{"formula": "RbMoO(PO4)Cl", "sg": "P4/nmm", "xc": "r²SCAN+U", "volume of the unit cell (18 atoms) [Å³]": 317.5}